AMSET without the carriers' screening of phonons (r²SCAN's bands fitted to HSE06's, with spin-orbit coupling) gives BaAg₂GeS₄ (space group P3₁21) a p-type carrier mobility at 900 K computed with AMSET of 4 cm2/V·s, a peak thermoelectric power factor (PF) for holes calculated with AMSET at 900 K of 1.4 μW/(cm K²), a S (AMSET, p = 10¹⁹ cm⁻³, T = 900 K) of 366 μV K⁻¹, a figure of merit zT at 900 K and optimal hole doping, using an assumed value of κ_l of 0.12, a second-best-axis μ_p at 900 K computed with AMSET of 4 cm2/V·s and a 1/τ_POP (holes, pure crystal, 900 K) of 475.0 per ps.